{"formula": "glassy ZnO–Ga2O3–SnO2 (76.2 mol% ZnO, 10.5 mol% Ga2O3, 13.3 mol% SnO2)", "xc": "r2SCAN+rVV10", "remark": "a learned potential made the glass", "vibrational contribution to the entropy at room temperature [k_B per atom]": 2.67, "E_ZPE [meV/atom]": 61.8}
{"formula": "Sm2MnGa6", "sg": "No. 225", "xc": "r2SCAN meta-GGA", "heat capacity Cv at 50 K [J/(mol K)]": 73.8, "heat capacity Cv at 100 K [J/(mol K)]": 155.7, "heat capacity Cv at 200 K [J/(mol K)]": 202.5, "heat capacity Cv at 298 K [J/(mol K)]": 214.2, "heat capacity Cv at 600 K [J/(mol K)]": 222.3, "heat capacity Cv at 1000 K [J/(mol K)]": 223.2}
{"formula": "MgIn(BO3)2", "sg": "R-3", "xc": "r2SCAN meta-GGA", "energy above the convex hull [meV/atom]": 119, "cohesion energy [eV per atom]": 5.66, "density of states at the Fermi level [per eV per atom]": 0.31, "bare Sommerfeld coefficient [mJ/(mol K²)]": 7.2, "density ρ [g cm⁻³]": 4.24}
{"formula": "Rb2S5", "sg": "No. 19", "xc": "r2SCAN+rVV10", "heat capacity Cv at 50 K [J/(mol K)]": 73.5, "heat capacity Cv at 100 K [J/(mol K)]": 114.1, "heat capacity Cv at 200 K [J/(mol K)]": 147.0, "heat capacity Cv at 298 K [J/(mol K)]": 159.6, "heat capacity Cv at 600 K [J/(mol K)]": 170.1, "heat capacity Cv at 1000 K [J/(mol K)]": 172.9}
{"formula": "ZrIrBi", "sg": "No. 216", "xc": "DFT (PBEsol)", "minimum optical phonon frequency ω_min at the Γ point (imaginary modes negative) [cm^-1]": 150.0, "coefficient of linear expansion at room temperature averaged over the three principal axes [10⁻⁶/K]": 7.101, "Grüneisen constant γ at room temperature": 1.740, "molar heat capacity at constant pressure and 300 K [J/(mol K)]": 72.57, "standard entropy at 298.15 K [J/(mol K)]": 111.15}
{"formula": "Nb3C2S", "sg": "P63/mmc", "xc": "r2SCAN meta-GGA", "energy above the convex hull [meV/atom]": 69, "cohesion energy [eV per atom]": 7.05, "density of states at the Fermi level [per eV per atom]": 0.36, "bare Sommerfeld coefficient [mJ/(mol K²)]": 5.04, "density ρ [g cm⁻³]": 7.29}
{"formula": "Sr2MgAu2Zn", "sg": "No. 72", "xc": "r2SCAN meta-GGA", "energy above the convex hull [meV/atom]": 30, "cohesion energy [eV per atom]": 2.87, "density of states at the Fermi level [per eV per atom]": 0.61, "bare Sommerfeld coefficient [mJ/(mol K²)]": 8.70, "density ρ [g cm⁻³]": 7.14, "formation energy per atom including spin-orbit coupling [eV per atom]": -0.610}
{"formula": "Ni2CuZn3", "sg": "No. 123", "xc": "r2SCAN meta-GGA", "energy above the convex hull [meV/atom]": 3, "cohesion energy [eV per atom]": 3.14, "density of states at the Fermi level [per eV per atom]": 0.34, "bare Sommerfeld coefficient [mJ/(mol K²)]": 4.86, "density ρ [g cm⁻³]": 8.79}
{"formula": "TaV2WMo5", "sg": "No. 36", "xc": "r2SCAN meta-GGA", "energy above the convex hull [meV/atom]": 49, "cohesion energy [eV per atom]": 6.03, "density of states at the Fermi level [per eV per atom]": 0.50, "bare Sommerfeld coefficient [mJ/(mol K²)]": 10.53, "density ρ [g cm⁻³]": 11.39, "formation energy per atom including spin-orbit coupling [eV per atom]": -0.092}
{"formula": "RhSn2", "sg": "Cmce", "case": "-2% uniaxial strain along [100]", "xc": "PBEsol+DMFT", "Sommerfeld coefficient [mJ/(mol K²)]": 1.956}
{"formula": "Hf3Mn2Pd", "sg": "P4/mmm", "case": "(110) surface, 6.7 Å film", "xc": "PBEsol+DMFT", "Sommerfeld coefficient [mJ/(mol K²)]": 68.76}
{"formula": "V2Al", "sg": "I4/mmm", "xc": "PBEsol+DMFT", "Sommerfeld coefficient [mJ/(mol K²)]": 8.022}
{"formula": "Nd5Fe2B6", "sg": "No. 166", "xc": "r2SCAN meta-GGA", "energy above the convex hull [meV/atom]": 32, "density of states at the Fermi level [per eV per atom]": 0.41, "bare Sommerfeld coefficient [mJ/(mol K²)]": 12.5, "density ρ [g cm⁻³]": 6.96, "net non-4f magnetic moment [μB per formula unit]": 0.00}
{"formula": "B20 MnSi", "sg": "No. 198", "xc": "r2SCAN, harmonic, at constant volume", "lattice specific heat at 298 K in the harmonic approximation (r2SCAN) [J/(mol K)]": 42.8, "measured": "heat capacity 45.9 J/(mol K) (B20, 298.15 K)"}
{"formula": "ScPdCu3Ni", "sg": "No. 160", "xc": "PBEsol+DMFT", "Sommerfeld coefficient [mJ/(mol K²)]": 5.604}
{"formula": "YSc3Mg12", "sg": "P4/mmm", "xc": "r2SCAN meta-GGA", "energy above the convex hull [meV/atom]": 10, "cohesion energy [eV per atom]": 2.34, "density of states at the Fermi level [per eV per atom]": 0.88, "bare Sommerfeld coefficient [mJ/(mol K²)]": 33.1, "density ρ [g cm⁻³]": 2.27}
{"formula": "NiPt8Ga2", "sg": "C2/m", "xc": "r2SCAN meta-GGA", "energy above the convex hull [meV/atom]": 87, "cohesion energy [eV per atom]": 5.37, "density of states at the Fermi level [per eV per atom]": 0.74, "bare Sommerfeld coefficient [mJ/(mol K²)]": 19.1, "density ρ [g cm⁻³]": 17.96, "formation energy per atom including spin-orbit coupling [eV per atom]": -0.273}
{"formula": "Ti2MnGa", "sg": "No. 123", "xc": "r2SCAN meta-GGA", "cohesion energy [eV per atom]": 4.23, "density of states at the Fermi level [per eV per atom]": 0.29, "bare Sommerfeld coefficient [mJ/(mol K²)]": 2.72, "density ρ [g cm⁻³]": 6.44}
{"formula": "CoPtNi2", "sg": "No. 139", "xc": "PBEsol+DMFT", "Sommerfeld coefficient [mJ/(mol K²)]": 57.92}
{"formula": "Sc2NbZn", "sg": "No. 123", "xc": "r2SCAN meta-GGA", "energy above the convex hull [meV/atom]": 119, "cohesion energy [eV per atom]": 4.09, "density of states at the Fermi level [per eV per atom]": 0.79, "bare Sommerfeld coefficient [mJ/(mol K²)]": 7.40, "density ρ [g cm⁻³]": 5.28}
{"formula": "Ag3Bi3MnSe8", "sg": "No. 166", "xc": "r2SCAN+rVV10", "heat capacity Cv at 50 K [J/(mol K)]": 201, "heat capacity Cv at 100 K [J/(mol K)]": 308, "heat capacity Cv at 200 K [J/(mol K)]": 354, "heat capacity Cv at 298 K [J/(mol K)]": 364, "heat capacity Cv at 600 K [J/(mol K)]": 372, "heat capacity Cv at 1000 K [J/(mol K)]": 374}
{"formula": "Ca2VPt4Ge3", "sg": "No. 115", "xc": "r2SCAN meta-GGA", "energy above the convex hull [meV/atom]": 45, "cohesion energy [eV per atom]": 5.13, "density of states at the Fermi level [per eV per atom]": 0.48, "bare Sommerfeld coefficient [mJ/(mol K²)]": 11.4, "density ρ [g cm⁻³]": 10.2, "formation energy per atom including spin-orbit coupling [eV per atom]": -0.793}
{"formula": "TiWMnFe", "sg": "No. 216", "xc": "r2SCAN meta-GGA", "energy above the convex hull [meV/atom]": 124, "cohesion energy [eV per atom]": 5.14, "density of states at the Fermi level [per eV per atom]": 0.59, "bare Sommerfeld coefficient [mJ/(mol K²)]": 5.52, "density ρ [g cm⁻³]": 10.82, "formation energy per atom including spin-orbit coupling [eV per atom]": 0.000}
{"formula": "Bi3P", "sg": "No. 160", "xc": "r2SCAN+rVV10", "energy above the convex hull [meV/atom]": 99, "cohesion energy [eV per atom]": 2.70, "density of states at the Fermi level [per eV per atom]": 0.09, "bare Sommerfeld coefficient [mJ/(mol K²)]": 0.88, "density ρ [g cm⁻³]": 9.00, "formation energy per atom including spin-orbit coupling [eV per atom]": 0.132}